Computed values

tungsten osmium boride (W2OsB2) (Pnnm, #58), compare: mixture by GGA-PBEsol → GGA-PBEsol atomic volume 11.07 Å3/atom, E_form at the PBEsol level -0.305 eV/atom